Simulation summary

Calculations on AlIn5P2As4 (space group Cm) with DFT-PBE yield a unit-cell volume (Z = 2) of 658.0 Å³ and a volume per atom of 27.42 Å³.
Calculations on NiFe3 (space group R-3m) with vdW-DF-cx yield a conventional cell volume (hexagonal axes) of 134.7 Å³, a number of atoms in the cell of 12 and a volume per atom of 11.22 Å³.